DFT results

At the DFT-r2SCAN level, Y2Fe6Ge3 (P-62m) shows a states at the Fermi level of 0.55 per eV per atom. At the DFT-r2SCAN level, ZrZn11Ga (C2/m) shows a states at the Fermi level of 0.24 per eV per atom. According to DFT-r2SCAN, La2Mn3FeGe4 (P-4m2) has a states at the Fermi level of 0.34 per eV per atom. According to r2SCAN+rVV10, CaMgBi2 (I4/mmm) has a states at the Fermi level of 0.23 per eV per atom. According to DFT-r2SCAN, La3Ni2Rh2Si4 (Immm) has a states at the Fermi level of 0.65 per eV per atom. According to DFT-r2SCAN, Nb12Rh3Ir (Pmmm) has a states at the Fermi level of 0.55 per eV per atom. At the DFT-r2SCAN level, Cr2CoC (Pnma) shows a states at the Fermi level of 0.40 per eV per atom. At the DFT-r2SCAN level, ScCu4Zn (F-43m) shows a states at the Fermi level of 0.47 per eV per atom. According to DFT-r2SCAN, Ho3Co4Ge13 (Pm-3n) has a states at the Fermi level of 0.29 per eV per atom. At the DFT-r2SCAN level, La2Pt6GaB (I4mm) shows a states at the Fermi level of 0.15 per eV per atom. At the r2SCAN+rVV10 level, Sr2MgIr (R3m) shows a states at the Fermi level of 0.65 per eV per atom. According to DFT-r2SCAN, Ta2Cr3Co (R-3m) has a states at the Fermi level of 0.73 per eV per atom. At the DFT-r2SCAN level, Y3Ru2Zn3 (Cmcm) shows a states at the Fermi level of 0.57 per eV per atom. According to DFT-r2SCAN, La4AgAuN (Cmcm) has a states at the Fermi level of 0.94 per eV per atom. According to DFT-r2SCAN, Sr2Rh4BiAs3 (P-4m2) has a states at the Fermi level of 0.53 per eV per atom. At the DFT-r2SCAN level, BiPtS (P213) shows a states at the Fermi level of 0.47 per eV per atom. At the DFT-r2SCAN level, Mg3HfFe8 (R3m) shows a states at the Fermi level of 0.75 per eV per atom. According to DFT-r2SCAN, La3Co2In3 (P-62m) has a states at the Fermi level of 0.49 per eV per atom. According to DFT-r2SCAN, VNiGa2 (P4/mmm) has a states at the Fermi level of 0.33 per eV per atom. According to DFT-r2SCAN, Mg4Pd15Sn (P4/mmm) has a states at the Fermi level of 0.82 per eV per atom. At the DFT-r2SCAN level, La3Cu2Ga7 (R-3m) shows a states at the Fermi level of 0.40 per eV per atom. According to DFT-r2SCAN, CaIr2Ge2 (P4/nmm) has a states at the Fermi level of 0.40 per eV per atom. According to DFT-r2SCAN, TiRhIn5 (P4/mmm) has a states at the Fermi level of 0.49 per eV per atom. At the DFT-r2SCAN level, Ta3Pt5 (P4/mmm) shows a states at the Fermi level of 0.60 per eV per atom.